{"compound": "lanthanum nickel indium sulfide La3NiInS7", "space_group": "No. 173", "method": "r2SCAN", "spacing between the uppermost valence band and the next one of like spin [eV]": 0.00}
{"compound": "cesium silver antimonide Cs2AgSb", "space_group": "No. 63", "method": "Hartree-Fock", "Debye characteristic temperature from elastic data [K]": 95.31}
{"compound": "interface of GaSb with GaAsSb (Sb content 56.25%) on GaSb(110)", "method": "HSE06 + spin-orbit coupling", "CBO (GaAs0.4375Sb0.5625 − GaSb) [eV]": -0.639, "VBO (GaSb − GaAs0.4375Sb0.5625) [eV]": 0.110, "calculated band gap of GaSb [eV]": 0.593, "calculated band gap of GaAs0.4375Sb0.5625 [eV]": 0.064}
{"compound": "strontium tin arsenide Sr14Sn3As12", "space_group": "No. 146", "method": "Boltzmann equation in r2SCAN+rVV10", "fraction of the phonon thermal conductivity carried by interband tunneling at 300 K (r2SCAN BTE) [%]": 23.46, "max/min LTC anisotropy at 300 K (DFT-r2SCAN + BTE)": 1.06, "r2SCAN BTE phonon thermal conductivity κph in the direction of poorest heat conduction at 300 K [W/m-K]": 0.96, "mean relative phonon linewidth at 300 K (BTE, r2SCAN) [%]": 1.95, "mean phonon thermal conductivity κph at 300 K calculated using r2SCAN with van der Waals corrections [W/m-K]": 0.998}
{"compound": "intermetallic LaNi6Al6", "space_group": "No. 71", "method": "r2SCAN", "main component Vzz of the EFG tensor at La [×10²¹ V/m²]": -6.57, "quadrupole asymmetry parameter for lanthanum": 0.81, "absolute value of the nuclear quadrupole coupling constant of lanthanum [MHz]": 32.7, "highest nuclear quadrupole resonance frequency of lanthanum [MHz]": 6.52}
{"compound": "calcium gallium oxide Ca3Ga4O9", "space_group": "No. 35", "method": "r2SCAN", "peak electromechanical coupling k² of the shear thickness mode [%]": 2.9, "maximum effective transverse piezoelectric coefficient e31,f [C/m2]": 0.41, "highest piezoelectric harvester figure of merit [GPa]": 1.8}
{"compound": "lanthanum gold arsenide LaAu2As2", "space_group": "No. 63", "method": "r2SCAN", "imaginary dielectric function ε2 (interband only) at 0.5 eV": 39, "imaginary dielectric function ε2 (interband only) at 0.75 eV": 25, "imaginary dielectric function ε2 (interband only) at 1 eV": 21, "imaginary dielectric function ε2 (interband only) at 1.25 eV": 17, "imaginary dielectric function ε2 (interband only) at 1.5 eV": 17, "imaginary dielectric function ε2 (interband only) at 2 eV": 19}
{"compound": "intermetallic ZnGa6Al", "space_group": "No. 12", "method": "r2SCAN", "real relative permittivity (n² − k²) at 633 nm": -46, "optical dielectric constant (imaginary part, 633 nm)": 27}
{"compound": "strontium lanthanum aluminum oxide Sr2LaAlO5", "space_group": "No. 14", "system": "temperature: 300", "method": "r2SCAN", "κL,c(300 K) from DFT (r2SCAN) + phonon BTE [W/m-K]": 2.31}
{"compound": "AsOF", "space_group": "No. 4", "method": "r2SCAN+rVV10", "C46 [GPa]": -5.2}
{"compound": "manganese cobalt boride MnCoB2", "space_group": "No. 31", "method": "r2SCAN", "per-atom electron population of the occupied Mn(3d) states": 5.8, "manganese 3d band centre (filled states only, Fermi level at zero) [eV]": -2.75, "per-atom electron population of the occupied Co(3d) states": 7.8, "cobalt 3d band centre (filled states only, Fermi level at zero) [eV]": -2.46, "per-atom electron population of the occupied B(2p) states": 2.7, "boron 2p band centre (filled states only, Fermi level at zero) [eV]": -5.55}
{"compound": "Hg2TeI2", "space_group": "No. 122", "system": "(110)-oriented surface", "method": "r2SCAN+rVV10", "E_surf [J m-2]": 0.1}
{"compound": "rubidium copper cadmium fluoride Rb4CuCd3F12", "space_group": "No. 139", "method": "r2SCAN+U", "energy above the convex hull [meV per atom]": 13, "density [g/cm³]": 4.94}
{"compound": "ordered Mg0.5Zn0.5SiP2", "space_group": "No. 82", "system": "CB electrons", "method": "HSE06 + spin-orbit coupling", "Seebeck coefficient at 900 K and a carrier concentration of 1e+18 cm⁻³ [μV K⁻¹]": -551, "Seebeck coefficient at 900 K and a carrier concentration of 1e+19 cm⁻³ [μV K⁻¹]": -358, "Seebeck coefficient at 900 K and a carrier concentration of 1e+20 cm⁻³ [μV K⁻¹]": -198, "Seebeck coefficient at 900 K and a carrier concentration of 1e+21 cm⁻³ [μV K⁻¹]": -92}
{"compound": "intermetallic MgTiRhIr", "space_group": "No. 216", "method": "r2SCAN", "colour parameter L*": 76, "CIELAB red-green coordinate a*": 1, "yellowness (b*)": 1, "C*ab": 1}
{"compound": "intermetallic CoNi9Cu2", "space_group": "No. 123", "method": "r2SCAN", "ρλ product along the least favorable axis [×10⁻¹⁶ Ω m²]": 8.68, "transport spin polarisation [%]": 68}